First-principles data

AgAlRe2 (P4/mmm) | DFT-r2SCAN | density of states within about 0.2 eV of the Fermi level 0.900 states/eV per atom | mean Fermi velocity 4.223 10⁵ m/s
ScPd2Ga (Fm-3m) | AM05 | density of states within about 0.2 eV of the Fermi level 0.486 states/eV per atom | mean Fermi velocity 6.251 10⁵ m/s
CCr2N (P-6m2), -1.2% biaxial strain in the (10-10) plane | DFT-PBEsol | density of states within about 0.2 eV of the Fermi level 0.450 states/eV per atom | energy relative to the unstrained cell 6.742 meV/atom | mean in-plane stress, positive in tension -11.39 GPa
AgMo (P4/mmm), +2.4% biaxial strain in the (001) plane | DFT-PBEsol | density of states within about 0.2 eV of the Fermi level 0.764 states/eV per atom | mean Fermi velocity 5.663 10⁵ m/s | mean in-plane stress, positive in tension 7.307 GPa
blue gold (AuIn2) | RPBE | density of states within about 0.2 eV of the Fermi level 0.361 states/eV per atom | mean Fermi velocity 11.77 10⁵ m/s
rock-salt HfN(001) surface, 18.2 Å film | r2SCAN+D3(BJ)-ATM | density of states within about 0.2 eV of the Fermi level 0.287 states/eV per atom
HfSTe, sheet | LDA (VWN) | density of states within about 0.2 eV of the Fermi level 0.246 states/eV per atom
Br2Fe, sheet, two layers, turned 180°, Br over a deeper Br | DFT-PBEsol | density of states within about 0.2 eV of the Fermi level 0.901 states/eV per atom | spin polarisation near the Fermi level -100 % | largest spin moment on one atom 3.488 μB